Simulation summary

AlCuSSe (space group Cc, monoclinic), temperature: 600, bands: hse06, carriers: holes, doping: 19
functional: strained cells' levels (r2SCAN, without spin-orbit coupling)
deformation potential constant for holes: 0.7 eV

Fe$_{3}$O$_{24}$P$_{6}$Sb$_{2}$V (space group P1, triclinic)
functional: r2SCAN+U shifted to the HSE06 gap
theoretical absorption onset energy minus bandgap: 0.06 eV
direct absorption edge (α = 10 μm⁻¹): 4.32 eV
direct contribution to the absorption coefficient at 589 nm: 0.00 per μm
ideal solar conversion efficiency of a 0.5 micron thick PV cell without phonon-assisted absorption: 6.6 %

C$_{2}$N$_{4}$O$_{4}$Te$_{3}$ (space group C2/c, monoclinic), pressure: 1.5 GPa
functional: r²SCAN
theoretical minimum direct band gap: 0.725 eV

Bi$_{2}$CaSe$_{6}$Y$_{7}$ (space group Fm$\bar{3}$m, cubic)
functional: r2SCAN+rVV10
magnetic moment per atom: 0.00 Bohr magnetons per atom

a-B$_{14.2}$Al$_{8.7}$Si$_{8.7}$P$_{4.7}$O$_{63.6}$
functional: r²SCAN
remark: a learned potential made the glass
static dielectric constant: 4.385

CaFeO$_{6}$Te (space group P$\bar{3}$1c, trigonal)
functional: r2SCAN+U
effective mass of holes in the a–b plane: 3.6 m0
hole effective mass along the c axis: 8.5 m0

MoNa$_{3}$O$_{6}$Y$_{2}$ (space group C2/m, monoclinic)
functional: r2SCAN+U
effective mass of holes in the b direction: 7.2 m0
m$_{h}$* along a: 7.5 m0

C$_{14}$H$_{14}$AgClN$_{4}$O$_{6}$ (space group C2/c, monoclinic)
functional: r2SCAN+rVV10
per-atom electron population of the occupied N(2p) states: 3.6
centre of gravity of the occupied N 2p states with respect to the top of the valence band: -5.41 eV
per-atom electron population of the occupied H(1s) states: 0.7
centre of gravity of the occupied H 1s states with respect to the top of the valence band: -6.56 eV
per-atom electron population of the occupied Cl(3p) states: 1.4
centre of gravity of the occupied Cl 3p states with respect to the top of the valence band: -8.39 eV

AgIn$_{5}$Te$_{8}$ (space group P$\bar{4}$2m, tetragonal)
functional: r2SCAN+rVV10 shifted to the HSE06 gap
static refractive index n(0): 3.02
electronic dielectric constant: 9.13
589 nm refractive index: 3.50
optical anisotropy Δn in the long-wavelength limit: 0.048
refractive-index anisotropy at 589 nm: 0.300
direct absorption edge (α = 1 μm⁻¹): 1.19 eV

scheelite F$_{4}$LiY(001) slab, 8.0 Å thick film
functional: PBEsol
surface ionisation energy: 8.78 eV

Ba$_{3}$In$_{2}$O$_{5}$Te (space group P4/mmm, tetragonal)
functional: r²SCAN
remark: has imaginary modes
softest phonon mode frequency (negative if unstable): -25 cm⁻¹

interface of Y$_{0.5}$Bi$_{0.5}$InO$_{3}$ with La$_{0.5}$Y$_{0.5}$ScO$_{3}$, strained to Ba$_{0.5}$Pb$_{0.5}$TiO$_{3}$ (001)
functional: a dielectric-dependent hybrid+SOC
remark: this method failed a lab check: barrier for electrons
conduction band discontinuity ΔE$_{c}$ (positive if higher in La$_{0.5}$Y$_{0.5}$ScO$_{3}$): 1.382 eV

IrNi$_{2}$Sn$_{4}$ (space group R$\bar{3}$m, rhombohedral)
functional: r²SCAN
EFG V$_{zz}$ (Ni): -3.09 ×10²¹ V/m²
(V$_{xx}$ − V$_{yy}$)/V$_{zz}$ at the Ni site: 0.00
absolute value of the nuclear quadrupole coupling constant of nickel: 12.1 MHz
frequency of the uppermost Ni NQR line: 6.05 MHz

VRu3Si (space group Cmcm)
functional: r²SCAN
EFG V$_{zz}$ (V): -1.00 ×10²¹ V/m²
(V$_{xx}$ − V$_{yy}$)/V$_{zz}$ at the V site: 0.18
absolute value of the nuclear quadrupole coupling constant of vanadium: 1.26 MHz
frequency of the uppermost V NQR line: 0.270 MHz
EFG V$_{zz}$ (Si): -0.11 ×10²¹ V/m²
(V$_{xx}$ − V$_{yy}$)/V$_{zz}$ at the Si site: 0.10

SrCuScTe2Se (space group Cmcm)
functional: r2SCAN and r2SCAN+rVV10
low-frequency dielectric constant: 19.4

Cr5Si3B (space group P63/mcm)
functional: r²SCAN
m(Si): -0.08 μ_B
m(B): -0.12 μ_B

Ge$_{2}$YZn$_{2}$ (space group P$\bar{3}$m1, trigonal)
functional: r²SCAN
c-axis resistivity–mean free path product: 13.30 10⁻¹⁶ Ω m²

KGa6 (space group Pm-3m)
functional: N12
volume: 31.3 Å³ per atom

α-H$_{2}$Mg
functional: r²SCAN
K/μ: 1.39
v$_{l}$: 8.44 km s⁻¹
speed of sound (transverse waves): 5.11 km s⁻¹
average sound speed v$_{avg}$: 5.65 km s⁻¹
Debye temperature θ$_{D}$: 780 K
κ$_{ph}$,min: 2.2 W/mK

K$_{3}$Sr$_{2}$Te$_{6}$U (space group C2/m, monoclinic)
functional: r2SCAN+rVV10
m$_{e}$*: 4.50 m0

MgV2SiO8 (space group I-42d)
functional: r2SCAN+U
density ρ: 1.82 g/cm³
decomposition energy (negative if stable): 61 meV per atom

FrK4I5 (space group Immm)
functional: r2SCAN+rVV10
electron effective mass m$_{n}$* (density of states): 0.34 m0
electron effective density of states (Nc) at room temperature: 5e+18 cm^-3
energy difference between the first and second conduction bands: 0.74 eV
effective hole mass: 2.0 m0
hole density-of-states effective mass: 5.0 m0
effective density of states in the valence band at room temperature: 2.8e+20 cm^-3

NaTl2MnCl5 (space group Cmc21)
functional: r2SCAN+U+rVV10
nearest-neighbour Mn–Cl distance: 2.53 Å
nearest-neighbour Na–Cl distance: 2.58 Å
nearest-neighbour Tl–Cl distance: 3.05 Å

Au$_{2}$Nb$_{3}$Ta$_{4}$ (space group C2/m, monoclinic)
functional: r²SCAN
average net Bader charge per Ta atom: 0.38 e
average net Bader charge per Nb atom: 0.46 e
average net Bader charge per Au atom: -1.45 e

CaMgO$_{7}$Si$_{2}$Sr (space group P2$_{1}$, monoclinic)
functional: r²SCAN
energy above hull (E$_{hull}$): 11 meV per atom
cohesive energy (E$_{coh}$): 6.13 eV atom⁻¹
density ρ: 3.34 g/cm³

TiTa2B4 (space group Immm)
functional: r²SCAN
reflectivity at 450 nm: 46 %
reflectivity at 550 nm: 51 %
reflectivity at 633 nm: 52 %
reflectivity at 650 nm: 53 %

ordered Mg$_{0.4}$Cd$_{0.2}$Zn$_{0.4}$Te (space group I$\bar{4}$m2, tetragonal), electrons
functional: r2SCAN+SOC
thermopower at 600 K for a doping level of 1e+18 cm⁻³: -348 uV/K
thermopower at 600 K for a doping level of 1e+19 cm⁻³: -166 uV/K
thermopower at 600 K for a doping level of 1e+20 cm⁻³: -65 uV/K

ordered SnSe$_{0.5}$S$_{1.5}$ (space group Pmn2$_{1}$, orthorhombic)
functional: r2SCAN+rVV10
K/μ: 1.58
v$_{l}$: 3.64 km s⁻¹
speed of sound (transverse waves): 2.13 km s⁻¹
average sound speed v$_{avg}$: 2.36 km s⁻¹
Debye temperature θ$_{D}$: 244 K
κ$_{ph}$,min: 0.53 W/mK

Al$_{2}$MgSe$_{4}$ (space group R$\bar{3}$m, rhombohedral)
functional: HSE06+D3(BJ)
remark: doubtful: it includes the strain energy of another functional's geometry
heat of formation: -1.10 eV atom⁻¹

PPd$_{8}$Sc$_{2}$ (space group Immm, orthorhombic)
functional: r²SCAN
reflectivity at 450 nm: 48 %
reflectivity at 550 nm: 50 %
reflectivity at 633 nm: 48 %
reflectivity at 650 nm: 48 %

BaCoGa$_{2}$Zn (space group P4/mmm, tetragonal)
functional: r²SCAN
σ$_{abs}$/V for a small spherical nanoparticle in water at λ = 400–700 nm: 11 μm²/μm³
σ$_{abs}$/V for a small spherical nanoparticle in water at λ = 700–1350 nm: 3.0 μm²/μm³

ClFGdI (space group R3m, rhombohedral)
functional: SevenNet-l3i5+D3(BJ) (machine-learned potential)
minimum optical phonon frequency ω$_{min}$ at the Γ point (imaginary modes negative): 68.33 cm⁻¹